Calculated properties

Formula, Symmetry, Theory, Result
triclinic Ca₂Co₂B₂P₄O₁₆(OH)₂·4H₂O, P-1, r²SCAN+U, 3p orbital population per P atom (occupied states) 1.1; mean energy of the filled phosphorus 3p states measured from the valence band edge -5.88 eV; 2p orbital population per O atom (occupied states) 5.1; mean energy of the filled oxygen 2p states measured from the valence band edge -3.81 eV
rhombohedral SrNpAs₂, R-3m, r²SCAN+rVV10, 6d orbital population per Np atom (occupied states) 2.3; 5f orbital population per Np atom (occupied states) 4.0; DOS-weighted average of E − EF over occupied Np 5f states -0.63 eV; 4s orbital population per As atom (occupied states) 1.6; DOS-weighted average of E − EF over occupied As 4s states -9.50 eV; 4p orbital population per As atom (occupied states) 4.0